Computed values

ZnBe<sub>3</sub>Te<sub>4</sub> [P-43m, No. 215], V<sub>Be</sub>, Δμ at the growth limit of lowest defect ΔH<sub>f</sub> / r2SCAN with HSE06 band edges / formation energy E<sub>f</sub> of the defect with charge +2 for a Fermi level at the top of the valence band 2.56 eV / formation energy E<sub>f</sub> of the defect with charge +1 for a Fermi level at the top of the valence band 2.28 eV / formation energy E<sub>f</sub> of the defect with charge 0 for a Fermi level at the top of the valence band 1.62 eV / formation energy E<sub>f</sub> of the defect with charge -1 for a Fermi level at the top of the valence band 2.04 eV / formation energy E<sub>f</sub> of the defect with charge -2 for a Fermi level at the top of the valence band 2.86 eV
Ba<sub>6</sub>P<sub>2</sub>SBr<sub>2</sub> [C2/m, No. 12] / r2SCAN+rVV10 / occupation n_4p per Br atom 5.8 / E<sub>F</sub>-referenced center of mass of the occupied Br 4p partial DOS -5.93 eV
YSb<sub>3</sub>S<sub>6</sub> [P2<sub>1</sub>/m, No. 11] / HSE06 + SOC / thermoelectric power of the undoped crystal at 900 K -294 uV/K
Mg<sub>2</sub>CdS<sub>3</sub> [Fdd2, No. 43], Mg<sub>i</sub>, Δμ at the growth limit of lowest defect ΔH<sub>f</sub> / r2SCAN with HSE06 band edges (remark: further charges may be stable) / formation energy with the Fermi level at midgap 1.17 eV
HfZrTi<sub>2</sub>Nb<sub>4</sub>Ge<sub>4</sub> [Amm2, No. 38], ε_[100] = +1%, uniaxial / r2SCAN / maximum distance from Ge to its first-shell neighbors 2.804 Å / ⟨ε<sub>⊥</sub>⟩ -0.167 %
amorphous O-Nb (28.6 at.% Nb, balance O), Sb<sub>Nb</sub> / HSE06 (remark: this method failed its lab check; a learned potential made the glass; the carrier often lies away from the defect) / standard deviation of the (+1/0) trap level above E<sub>V</sub> among sites 0.25 eV
Ni<sub>3</sub>Si [I4/mmm, No. 139] / r2SCAN / ε<sub>2</sub>^inter(0.5 eV) 55 / ε<sub>2</sub>^inter(0.75 eV) 52 / ε<sub>2</sub>^inter(1 eV) 50 / ε<sub>2</sub>^inter(1.25 eV) 42 / ε<sub>2</sub>^inter(1.5 eV) 36 / ε<sub>2</sub>^inter(2 eV) 23
Cs<sub>2</sub>NaIrCl<sub>6</sub> [Fm-3m, No. 225] / r2SCAN+D3(BJ) / cell volume per atom 27 Å^3/atom